Simulation summary

Crystal  Symmetry  Functional  Result
Ni2Co5Ru2Fe  Cm  MACE-MPA-0 (machine-learned potential)  volume of the conventional unit cell (20 atoms) 232.5 Å³; volume per atom 11.63 Å³
NaV3O7  Pmmn  DFT-r2SCAN  volume of the conventional unit cell (Z = 2) 274.6 Å³
rock-salt LaTe  Fm-3m  DFT-PBE  volume of the conventional unit cell (8 atoms) 274.5 Å³
TiSn2Se3Te3  Cm  rev-vdW-DF2  volume of the conventional unit cell (Z = 2) 507.9 Å³; volume per atom 28.22 Å³
Sn3Pd3Cu4  P3m1  DFT-PBEsol  volume of the conventional unit cell 172.4 Å³; number of formula units Z 1
Zn2Rb2O3  P21/m  DFT-HSE06  volume of the conventional unit cell (14 atoms) 241.2 Å³
CsSrI3  Pm-3m  PET-OMat-S (machine-learned potential)  volume of the conventional unit cell 271.9 Å³; number of formula units Z 1; volume per atom 54.37 Å³
Ga2Cu5Au  I4/mmm  DFT-PBEsol  volume of the conventional unit cell 206.3 Å³; number of formula units Z 2
InSc2Y3N6  P3m1  DFT-PBE  volume of the conventional unit cell (12 atoms) 160.4 Å³; volume per atom 13.37 Å³
Na3Pr2SmSe6  C2/m  r2SCAN+rVV10  volume of the conventional unit cell (Z = 2) 646.3 Å³
LiCrTc2O6  R3  r2SCAN+U  volume of the conventional unit cell (hexagonal axes) 309.0 Å³; number of formula units Z 3
Zr4B2SnGe  P-6m2  DFT-PBEsol  volume of the conventional unit cell 144.5 Å³; number of atoms in the cell 8
TiZrH4  P4/mmm  DFT-r2SCAN  volume of the conventional unit cell (6 atoms) 48.96 Å³
WZnPb2O6  I4/m  DFT-PBEsol  volume of the conventional unit cell 252.5 Å³; number of formula units Z 2; volume per atom 12.62 Å³
Sc2LaH3At6  Cm  BEEF-vdW  volume of the conventional unit cell 725.6 Å³; number of atoms in the cell 24; volume per atom 30.23 Å³
HfTe2  P-3m1  vdW-DF3-opt2  volume of the conventional unit cell 88.68 Å³; number of formula units Z 1